monoclinic ZnSn2Br6 (C2/c, #15); r2SCAN+rVV10; conventional cell volume (36 atoms): 1181 Å³
orthorhombic WGeSi (Cmcm, #63); SCAN; conventional cell volume: 168.6 Å³; number of formula units Z: 4
tetragonal Co2Cu (I4/mmm, #139); GGA-PBEsol; conventional cell volume (6 atoms): 64.29 Å³; volume per atom: 10.72 Å³
monoclinic Ga2Te3 (Cc, #9); GGA-PBEsol; conventional cell volume (20 atoms): 612.6 Å³; volume per atom: 30.63 Å³
rhombohedral KIrF6 (R-3m, #166); GGA-PBEsol; conventional cell volume (hexagonal axes): 365.9 Å³; number of atoms in the cell: 24
CuAu-ordered Ga2AsSb (P-4m2); GGA-PBEsol; conventional cell volume: 102.4 Å³; number of atoms in the cell: 4; volume per atom: 25.59 Å³
orthorhombic Gd3Si2O8Br (Ima2, #46); r²SCAN; conventional cell volume (56 atoms): 793.5 Å³
cubic antiperovskite Sr3NBi; GGA-PBEsol; conventional cell volume (Z = 1): 138.9 Å³
rhombohedral CaCdF4 (R-3m, #166); GGA-PBEsol; conventional cell volume (hexagonal axes, Z = 3): 238.3 Å³
triclinic SbXeF9 (P1, #1); r2SCAN+D4; conventional cell volume: 169.3 Å³; number of formula units Z: 1
tetragonal V4W5 (I4/mmm, #139); GGA-PBEsol; conventional cell volume: 259.6 Å³; number of formula units Z: 2
orthorhombic Cs2CaS2 (Ibam, #72); HSE12; conventional cell volume (20 atoms): 764.0 Å³
tetragonal LaPtPb2 (P4/nmm, #129); GGA-PBEsol; conventional cell volume: 209.7 Å³; number of atoms in the cell: 8
2H-CuScO2 (P63/mmc); DFT-LDA; conventional cell volume (8 atoms): 97.53 Å³
triclinic Ga7As3PSb3 (P1, #1); GGA-PBE; conventional cell volume (14 atoms): 360.6 Å³
BaCu4S4 (I4/m); r2SCAN+rVV10; conventional cell volume: 334.3 Å³; number of formula units Z: 2
tetragonal Co2PtNi (I4/mmm, #139); r²SCAN; conventional cell volume: 96.31 Å³; number of atoms in the cell: 8
hexagonal TaNbN2 (P-6, #174); GGA-PBE; conventional cell volume: 138.5 Å³; number of atoms in the cell: 12; volume per atom: 11.55 Å³
RaHCl (P4/nmm); DFT-LDA; conventional cell volume: 140.2 Å³; number of formula units Z: 2
monoclinic Hg2In2PaI6 (C2/m, #12); r2SCAN+rVV10; conventional cell volume: 936.1 Å³; number of atoms in the cell: 22
monoclinic In2GaBP4 (Pm, #6); LAK; conventional cell volume: 168.7 Å³; number of atoms in the cell: 8
c-Hf3N4; r²SCAN; conventional cell volume (Z = 4): 301.8 Å³
hcp Tm (P63/mmc); revPBE+D3; conventional cell volume (2 atoms): 58.32 Å³
B1 LiH; GGA-PBE; conventional cell volume: 64.08 Å³; number of atoms in the cell: 8